{"formula": "scandium(III) selenide", "sg": "R-3, No. 148", "case": "calculated at 300 K", "xc": "DFT-r2SCAN", "a-axis lattice thermal conductivity [W/(m K)]": 4.8, "lattice thermal conductivity κ_l in the b direction [W/(m K)]": 4.8, "c-axis lattice thermal conductivity [W/(m K)]": 3.4}
{"formula": "potassium tetrathiovanadate", "sg": "Pnma, No. 62", "case": "calculated at 300 K", "xc": "r2SCAN+rVV10", "phonon thermal conductivity [W/(m K)]": 0.47, "lattice thermal conductivity κ_pure of isotopically pure material [W/(m K)]": 0.48, "phonon thermal conductivity κ_ph in grains of size 100 nm [W/(m K)]": 0.45, "thermal diffusivity α (lattice only) [mm²/s]": 0.34, "C_V/V [MJ/(m³ K)]": 1.40, "anharmonic phonon line width in % of frequency (heat-capacity-weighted average)": 6.1}
{"formula": "MgMnO(PO4)", "sg": "Cc, No. 9", "case": "calculated at 600 K", "xc": "r2SCAN+U", "a-axis lattice thermal conductivity [W/(m K)]": 2.3, "lattice thermal conductivity κ_l in the b direction [W/(m K)]": 2.5, "c-axis lattice thermal conductivity [W/(m K)]": 2.6}
{"formula": "PtSiSb", "sg": "P21/c", "case": "at 300 K", "xc": "DFT-r2SCAN", "a-axis lattice thermal conductivity [W/(m K)]": 19, "lattice thermal conductivity κ_l in the b direction [W/(m K)]": 25, "c-axis lattice thermal conductivity [W/(m K)]": 22}
{"formula": "BaScS2F", "sg": "P4/mmm", "case": "at 600 K", "xc": "DFT-r2SCAN", "phonon thermal conductivity [W/(m K)]": 2.4, "lattice thermal conductivity κ_pure of isotopically pure material [W/(m K)]": 2.4, "phonon thermal conductivity κ_ph in grains of size 100 nm [W/(m K)]": 2.1, "thermal diffusivity α (lattice only) [mm²/s]": 1.3, "C_V/V [MJ/(m³ K)]": 1.87, "anharmonic phonon line width in % of frequency (heat-capacity-weighted average)": 7.4}
{"formula": "Ag2CdSiSe2S2", "sg": "C2, No. 5", "case": "calculated at 300 K", "xc": "DFT-r2SCAN", "phonon thermal conductivity [W/(m K)]": 0.46, "lattice thermal conductivity κ_pure of isotopically pure material [W/(m K)]": 0.46, "phonon thermal conductivity κ_ph in grains of size 100 nm [W/(m K)]": 0.39, "thermal diffusivity α (lattice only) [mm²/s]": 0.28, "C_V/V [MJ/(m³ K)]": 1.60, "anharmonic phonon line width in % of frequency (heat-capacity-weighted average)": 7.7}
{"formula": "manganese zirconium sulfide (MnZrS3)", "sg": "P21/m, No. 11", "case": "calculated at 300 K", "xc": "DFT-r2SCAN", "a-axis lattice thermal conductivity [W/(m K)]": 2.8, "lattice thermal conductivity κ_l in the b direction [W/(m K)]": 4.9, "c-axis lattice thermal conductivity [W/(m K)]": 4.2}
{"formula": "ScHBrCl", "sg": "P63mc, No. 186", "case": "calculated at 600 K", "xc": "r2SCAN+rVV10", "phonon thermal conductivity [W/(m K)]": 4.5, "lattice thermal conductivity κ_pure of isotopically pure material [W/(m K)]": 4.6, "phonon thermal conductivity κ_ph in grains of size 100 nm [W/(m K)]": 3.7, "thermal diffusivity α (lattice only) [mm²/s]": 2.2, "C_V/V [MJ/(m³ K)]": 2.02, "anharmonic phonon line width in % of frequency (heat-capacity-weighted average)": 3.3}
{"formula": "pentalithium aluminate", "sg": "Pmmn, No. 59", "case": "calculated at 300 K", "xc": "DFT-r2SCAN", "phonon thermal conductivity [W/(m K)]": 9.1, "lattice thermal conductivity κ_pure of isotopically pure material [W/(m K)]": 9.2, "phonon thermal conductivity κ_ph in grains of size 100 nm [W/(m K)]": 6.6, "thermal diffusivity α (lattice only) [mm²/s]": 2.9, "C_V/V [MJ/(m³ K)]": 3.10, "anharmonic phonon line width in % of frequency (heat-capacity-weighted average)": 2.3}
{"formula": "bismuth iron selenide (BiFeSe)", "sg": "Pbca, No. 61", "case": "calculated at 300 K", "xc": "DFT-r2SCAN", "remark": "metallic, and in good metals electrons carry most of the heat; the lattice part leaves out scattering by electrons, so may be too high", "phonon thermal conductivity [W/(m K)]": 2.2, "lattice thermal conductivity κ_pure of isotopically pure material [W/(m K)]": 2.3, "phonon thermal conductivity κ_ph in grains of size 100 nm [W/(m K)]": 1.5, "thermal diffusivity α (lattice only) [mm²/s]": 1.3, "C_V/V [MJ/(m³ K)]": 1.78, "anharmonic phonon line width in % of frequency (heat-capacity-weighted average)": 1.8}
{"formula": "molybdenum triiodide", "sg": "P63/mcm, No. 193", "case": "calculated at 600 K", "xc": "r2SCAN+U+rVV10", "a-axis lattice thermal conductivity [W/(m K)]": 0.27, "lattice thermal conductivity κ_l in the b direction [W/(m K)]": 0.27, "c-axis lattice thermal conductivity [W/(m K)]": 2.9}
{"formula": "calcium bismuth oxide (CaBi2O6)", "sg": "P42/mnm, No. 136", "case": "calculated at 300 K", "xc": "DFT-r2SCAN", "phonon thermal conductivity [W/(m K)]": 8.8, "lattice thermal conductivity κ_pure of isotopically pure material [W/(m K)]": 8.8, "phonon thermal conductivity κ_ph in grains of size 100 nm [W/(m K)]": 5.4, "thermal diffusivity α (lattice only) [mm²/s]": 3.7, "C_V/V [MJ/(m³ K)]": 2.36, "anharmonic phonon line width in % of frequency (heat-capacity-weighted average)": 1.9}
{"formula": "Ge2ON2", "sg": "Imm2", "case": "at 600 K", "xc": "DFT-r2SCAN", "a-axis lattice thermal conductivity [W/(m K)]": 38, "lattice thermal conductivity κ_l in the b direction [W/(m K)]": 22, "c-axis lattice thermal conductivity [W/(m K)]": 20}
{"formula": "Cd5TeS4", "sg": "I-4m2", "case": "at 300 K", "xc": "r2SCAN+rVV10", "phonon thermal conductivity [W/(m K)]": 3.5, "lattice thermal conductivity κ_pure of isotopically pure material [W/(m K)]": 3.6, "phonon thermal conductivity κ_ph in grains of size 100 nm [W/(m K)]": 2.3, "thermal diffusivity α (lattice only) [mm²/s]": 2.4, "C_V/V [MJ/(m³ K)]": 1.45, "anharmonic phonon line width in % of frequency (heat-capacity-weighted average)": 1.5}
{"formula": "palladium aluminum chromium oxide (PdAlCrO6)", "sg": "P42nm, No. 102", "case": "calculated at 300 K", "xc": "DFT-r2SCAN", "a-axis lattice thermal conductivity [W/(m K)]": 24, "lattice thermal conductivity κ_l in the b direction [W/(m K)]": 24, "c-axis lattice thermal conductivity [W/(m K)]": 34}
{"formula": "ThHTeI", "sg": "R3m, No. 160", "case": "calculated at 600 K", "xc": "r2SCAN+rVV10", "a-axis lattice thermal conductivity [W/(m K)]": 4.3, "lattice thermal conductivity κ_l in the b direction [W/(m K)]": 4.3, "c-axis lattice thermal conductivity [W/(m K)]": 0.74}